Computed values

## Rh2MgCaSi2 in P-3m1
r²SCAN results
cell volume V: 105.5 Å³
number of atoms in the cell: 6

## Cs2CuPaSe4 in Fddd
r2SCAN+rVV10 results
unit-cell volume: 2343 Å³
number of atoms in the cell: 64
volume per atom: 36.61 Å³

## WMo3Zr6 in Amm2
PET-MAD-S 1.6 (machine-learned potential) results
unit cell volume: 398.8 Å³
number of formula units Z: 2
volume per atom: 19.94 Å³

## SnGaYZn in Pmmm
GGA-PBEsol results
cell volume V (4 atoms): 80.88 Å³

## W2AgTmO8 in C2/m
r²SCAN results
conventional cell volume: 594.7 Å³
number of atoms in the cell: 48

## Zn2MgO3 in Cmc2_1
GGA-PBE results
unit cell volume: 295.7 Å³
number of atoms in the cell: 24

## AuSbPCl in P3m1
PBE+D3(BJ) results
conventional cell volume (8 atoms): 191.4 Å³

## Al3GaSb2Bi2 in Fmm2
GGA-PBEsol results
conventional cell volume: 973.2 Å³
number of atoms in the cell: 32